Simulation summary

Formula	Symmetry	Theory	Result
monoclinic KPt2P2 (001) surface	C2/m	r²SCAN	work function Φ 0.89 eV
β-SrCN2	-	DFT-LDA	me* 0.58 m_0